Computed values

BeSnAsP (Cc)
functional: r2SCAN meta-GGA
formation energy: -0.27 eV/atom

Li<sub>2</sub>ZnF<sub>4</sub> (C2/m)
functional: r2SCAN meta-GGA
hole mass (at 27° from [101]): 2.4 m_e
hole mass (along b): 3.8 m_e
hole mass (at 15° from [10−1]): 36 m_e

Sc<sub>5</sub>Mg<sub>2</sub>Ni<sub>2</sub>Cu (P4/mbm)
functional: r2SCAN meta-GGA
mean Bader charge (Sc): 1.30 e
mean Bader charge (Ni): -2.78 e
mean Bader charge (Cu): -2.17 e

Ho<sub>2</sub>(CO<sub>3</sub>)(OH)<sub>4</sub> (P2<sub>1</sub>/c)
functional: r2SCAN+rVV10 shifted to the HSE06 gap
refractive index at long wavelengths: 1.69
electronic permittivity: 2.84
refractive index at 589 nm: 1.70
birefringence at long wavelengths: 0.086
birefringence at 589 nm: 0.089
Abbe number: 66